{"formula": "Ca2O6SnTi", "sg": "Pmm2, #25", "xc": "GGA-PBE", "unit-cell volume (Z = 1) [Å³]": 130.6, "volume per atom [Å³]": 13.06}
{"formula": "AgF3Rb", "sg": "I4/mcm, #140", "xc": "GGA-PBEsol", "unit cell volume (Z = 4) [Å³]": 325.8}
{"formula": "Fe2O5Ti", "sg": "Cc, #9", "xc": "r²SCAN+U", "unit-cell volume (Z = 4) [Å³]": 331.5}
{"formula": "BCa3N3", "sg": "P4/mmm, #123", "xc": "r²SCAN+rVV10", "unit cell volume [Å³]": 101.0, "number of atoms in the cell": 7}